ordered Hg₀.₅Cd₀.₅In₂Se₄ in F-43m, cubic, temperature: 300 | Boltzmann equation in r2SCAN | mean lattice thermal conductivity at 300 K by the Boltzmann equation in r2SCAN 1.37 W/(m K) | lattice thermal conductivity in its worst direction at 300 K by the Boltzmann equation in r2SCAN 1.37 W/(m K) | ratio of the best direction's lattice thermal conductivity to the worst's at 300 K by the Boltzmann equation in r2SCAN 1.00 | mean width of the phonons, as a share of their frequency, at 300 K by the Boltzmann equation in r2SCAN 4.34 % | share of the lattice thermal conductivity that is tunnelling between modes at 300 K by the Boltzmann equation in r2SCAN 18.21 %